First-principles data

DD-RSH-CAM predicts that a S_{In} center in BiInS3 (No. 62) (remark: further charges may be stable) has a (1+/1-) thermodynamic transition level above the valence band edge of 1.47 eV and a (1+/1-) thermodynamic transition level below the conduction band edge of 0.82 eV.

HSE06 predicts that a N_{O} center in BaO11Ti5 (No. 14) (on the 4e position, fractional coordinates 0.48, 0.24, 0.24) (remark: further charges may be stable) has a (3+/1+) thermodynamic transition level above the valence band edge of 2.14 eV, a (3+/1+) thermodynamic transition level below the conduction band edge of 2.23 eV, a (1+/1-) thermodynamic transition level above the valence band edge of 2.25 eV and a (1+/1-) thermodynamic transition level below the conduction band edge of 2.12 eV.

r2SCAN gives the B_{Si}-Zn_{Si} associate in diamond cubic Si a (0/1-) thermodynamic transition level above the valence band edge of 0.11 eV and a (1-/2-) thermodynamic transition level above the valence band edge of 0.56 eV.

r²SCAN with HSE06 band edges predicts that Al on Ge's site in CuGePS (R3m) has a (0/1-) thermodynamic transition level above the valence band edge of 0.05 eV and a (0/1-) thermodynamic transition level below the conduction band edge of 0.59 eV.

HSE06 predicts that interstitial O in KBePO4 (Pna21) has a (1+/0) thermodynamic transition level above the valence band edge of 1.31 eV, a (1+/0) thermodynamic transition level below the conduction band edge of 5.90 eV, a (0/1-) thermodynamic transition level above the valence band edge of 3.58 eV, a (0/1-) thermodynamic transition level below the conduction band edge of 3.63 eV, a (1-/2-) thermodynamic transition level above the valence band edge of 4.39 eV and a (1-/2-) thermodynamic transition level below the conduction band edge of 2.82 eV.

HSE06 predicts that a Cr_{In} center in AgGeInTe4 (No. 82) has a (0/1-) thermodynamic transition level above the valence band edge of 0.43 eV and a (0/1-) thermodynamic transition level below the conduction band edge of 0.92 eV.

DD-RSH-CAM predicts that a N_{Se} center in Ag2La2O2SeTe (No. 99) (remark: further charges may be stable) has a (0/1-) thermodynamic transition level above the valence band edge of 0.80 eV and a (0/1-) thermodynamic transition level below the conduction band edge of 1.56 eV.

r²SCAN+rVV10 with HSE06 band edges gives a H_{i} center in Li2HPO3·H2O (No. 14) a (1+/1-) thermodynamic transition level above the valence band edge of 4.38 eV and a (1+/1-) thermodynamic transition level below the conduction band edge of 3.53 eV.

r2SCAN gives the P_{Si}-V_{Si} associate in zincblende Si0.5Ge0.5 (chemically ordered alloy) (remark: P_Si–v_Si(+1) can rearrange into a lower defect; P_Si–v_Si can rearrange into a lower defect) a (1+/0) thermodynamic transition level above the valence band edge of -0.01 eV.

DD-RSH-CAM predicts that O vacancy in SrGeO3 (Pm-3m) (remark: further charges may be stable; The perfect crystal gains by a distortion that a defect or a carrier set off in another calculation, so it is probably unstable at 0 K, and these numbers are for the undistorted form) has a (2+/1+) thermodynamic transition level above the valence band edge of 3.21 eV, a (2+/1+) thermodynamic transition level below the conduction band edge of 0.02 eV, a (1+/0) thermodynamic transition level above the valence band edge of 3.23 eV and a (1+/0) thermodynamic transition level below the conduction band edge of 0.00 eV.

r²SCAN with HSE06 band edges predicts that a Sb_{Ge} center in CuDy3GeSe7 (No. 173) (remark: 4f levels left out) has a (1+/0) thermodynamic transition level above the valence band edge of 1.14 eV, a (1+/0) thermodynamic transition level below the conduction band edge of 0.89 eV, a (0/1-) thermodynamic transition level above the valence band edge of 1.34 eV and a (0/1-) thermodynamic transition level below the conduction band edge of 0.69 eV.

HSE06 predicts that the Ca_{Al}-Hf_{Al} associate in 2H-AlN (remark: at or just beyond a band edge in HSE06) has a (1-/2-) thermodynamic transition level above the valence band edge of 5.91 eV and a (1-/2-) thermodynamic transition level below the conduction band edge of -0.31 eV.

HSE06 gives a H_{O} center in non-crystalline HfO (atomic ratio Hf:O = 33.3:66.7) (average over sites) (remark: this method failed its lab check; a learned potential made the glass) a (1+/0) thermodynamic transition level above the valence band edge of 4.82 eV, a (1+/0) thermodynamic transition level below the conduction band edge of 0.79 eV, a (0/1-) thermodynamic transition level above the valence band edge of 4.59 eV and a (0/1-) thermodynamic transition level below the conduction band edge of 1.02 eV.

HSE06 predicts that a Cr_{Zn} center in ordered Cd0.8Zn0.2S (No. 160) (remark: further charges may be stable) has a (1+/0) thermodynamic transition level above the valence band edge of 0.61 eV and a (1+/0) thermodynamic transition level below the conduction band edge of 1.58 eV.

DD-RSH-CAM gives an O_{i} center in rocksalt CaO a (1+/0) thermodynamic transition level above the valence band edge of 0.99 eV, a (1+/0) thermodynamic transition level below the conduction band edge of 6.07 eV, a (0/2-) thermodynamic transition level above the valence band edge of 4.81 eV and a (0/2-) thermodynamic transition level below the conduction band edge of 2.25 eV.

HSE06 gives Ca vacancy in Ca3(PO4)2 (R-3m) (site 6c at 0 0 0.2) a (1+/0) thermodynamic transition level above the valence band edge of 0.34 eV, a (1+/0) thermodynamic transition level below the conduction band edge of 7.15 eV, a (0/1-) thermodynamic transition level above the valence band edge of 0.77 eV, a (0/1-) thermodynamic transition level below the conduction band edge of 6.72 eV, a (1-/2-) thermodynamic transition level above the valence band edge of 0.84 eV and a (1-/2-) thermodynamic transition level below the conduction band edge of 6.65 eV.

HSE06 predicts that a V_{N} center in C16H8F4N2S2 (No. 14) has a (0/1-) thermodynamic transition level above the valence band edge of 2.78 eV and a (0/1-) thermodynamic transition level below the conduction band edge of 1.03 eV.

r²SCAN with HSE06 band edges predicts that an Al_{Ti} center in ordered PbZr0.2Ti0.8O3 (No. 35) (on the 4e position, fractional coordinates 0, 0.1, 0.45) has a (1+/0) thermodynamic transition level above the valence band edge of 0.13 eV, a (1+/0) thermodynamic transition level below the conduction band edge of 3.07 eV, a (0/1-) thermodynamic transition level above the valence band edge of 0.19 eV and a (0/1-) thermodynamic transition level below the conduction band edge of 3.01 eV.

DD-RSH-CAM gives a S_{i} center in O2SSc2 (No. 194) a (2+/1+) thermodynamic transition level above the valence band edge of 0.84 eV, a (2+/1+) thermodynamic transition level below the conduction band edge of 2.96 eV, a (1+/0) thermodynamic transition level above the valence band edge of 1.06 eV and a (1+/0) thermodynamic transition level below the conduction band edge of 2.75 eV.

DD-RSH-CAM gives a V_{Se} center in chalcopyrite AgGaSe2 a (2+/0) thermodynamic transition level above the valence band edge of 0.81 eV, a (2+/0) thermodynamic transition level below the conduction band edge of 1.08 eV, a (0/1-) thermodynamic transition level above the valence band edge of 1.51 eV and a (0/1-) thermodynamic transition level below the conduction band edge of 0.38 eV.

HSE06 gives a F_{I} center in I4Re6Se7 (No. 161) (Wyckoff 18b, (x, y, z) = (0.07, 0.4, 0.95)) a (0/1-) thermodynamic transition level above the valence band edge of 2.15 eV and a (0/1-) thermodynamic transition level below the conduction band edge of 0.34 eV.

r²SCAN with HSE06 band edges predicts that a N_{S} center in AgCuS (No. 62) has a (0/1-) thermodynamic transition level above the valence band edge of 0.03 eV and a (0/1-) thermodynamic transition level below the conduction band edge of 1.19 eV.

HSE06 predicts that a V_{O} center in coesite (O2Si) (8f (0.23, 0.35, 0.67)) (remark: further charges may be stable) has a (2+/0) thermodynamic transition level above the valence band edge of 3.31 eV and a (2+/0) thermodynamic transition level below the conduction band edge of 4.39 eV.

r²SCAN with HSE06 band edges predicts that Al on Zn's site in YZn3N3 (P63/mmc) (site 2c at 1/3 2/3 0.25) has a (1+/0) thermodynamic transition level above the valence band edge of 1.84 eV and a (1+/0) thermodynamic transition level below the conduction band edge of 0.01 eV.

r²SCAN with HSE06 band edges gives an In_{i} center in cubic In2S4Zn (remark: further charges may be stable) a (3+/2+) thermodynamic transition level above the valence band edge of 1.40 eV, a (3+/2+) thermodynamic transition level below the conduction band edge of 0.96 eV, a (2+/1+) thermodynamic transition level above the valence band edge of 1.55 eV, a (2+/1+) thermodynamic transition level below the conduction band edge of 0.81 eV, a (1+/1-) thermodynamic transition level above the valence band edge of 2.27 eV and a (1+/1-) thermodynamic transition level below the conduction band edge of 0.09 eV.

HSE06 gives a C_{P} center in CdP2 (No. 98) (remark: further charges may be stable) a (1+/1-) thermodynamic transition level above the valence band edge of 0.49 eV and a (1+/1-) thermodynamic transition level below the conduction band edge of 0.88 eV.

r²SCAN with HSE06 band edges gives a Ni_{Sc} center in InS2Sc (No. 166) (remark: further charges may be stable) a (1-/3-) thermodynamic transition level above the valence band edge of 0.34 eV and a (1-/3-) thermodynamic transition level below the conduction band edge of 0.49 eV.

r2SCAN gives a Ta_{La} center in non-crystalline LaAlO (atomic ratio La:Al:O = 20:20:60) (average over sites) (remark: the same calculation in HSE06 failed its lab check; a learned potential made the glass) a (2+/1+) thermodynamic transition level above the valence band edge of 3.19 eV, a (1+/0) thermodynamic transition level above the valence band edge of 3.54 eV, a (0/1-) thermodynamic transition level above the valence band edge of 3.81 eV, a (2+/0) thermodynamic transition level above the valence band edge of 3.36 eV and a (1+/1-) thermodynamic transition level above the valence band edge of 3.67 eV.

HSE06 gives a Zr_{i} center in polar orthorhombic O2Zr (remark: further charges may be stable) a (4+/2+) thermodynamic transition level above the valence band edge of 3.59 eV, a (4+/2+) thermodynamic transition level below the conduction band edge of 1.91 eV, a (2+/1+) thermodynamic transition level above the valence band edge of 3.67 eV, a (2+/1+) thermodynamic transition level below the conduction band edge of 1.84 eV, a (1+/0) thermodynamic transition level above the valence band edge of 4.00 eV and a (1+/0) thermodynamic transition level below the conduction band edge of 1.51 eV.

HSE06 gives Cl on C's site next to P on C's site in 4H-SiC (P63mc) a (3+/2+) thermodynamic transition level above the valence band edge of 1.70 eV, a (3+/2+) thermodynamic transition level below the conduction band edge of 1.44 eV, a (2+/1+) thermodynamic transition level above the valence band edge of 2.38 eV, a (2+/1+) thermodynamic transition level below the conduction band edge of 0.76 eV, a (1+/0) thermodynamic transition level above the valence band edge of 2.49 eV and a (1+/0) thermodynamic transition level below the conduction band edge of 0.65 eV.

r²SCAN with HSE06 band edges gives S on Cl's site in Hg2P3Cl (C2/c) a (1+/1-) thermodynamic transition level above the valence band edge of 0.69 eV and a (1+/1-) thermodynamic transition level below the conduction band edge of 1.06 eV.

HSE06 gives a Cu_{Si} center in non-crystalline LaSiO (atomic ratio La:Si:O = 18.2:18.2:63.6) (average over sites) (remark: this method failed its lab check; a learned potential made the glass) a (1-/2-) thermodynamic transition level above the valence band edge of 1.91 eV, a (1-/2-) thermodynamic transition level below the conduction band edge of 3.93 eV, a (2-/3-) thermodynamic transition level above the valence band edge of 3.83 eV and a (2-/3-) thermodynamic transition level below the conduction band edge of 2.00 eV.